Computed values

Calculations on Ni2VTaO6 (space group R3) with HSE12 yield a volume of the conventional unit cell (hexagonal axes) of 310.9 Å³ and a number of atoms in the cell of 30.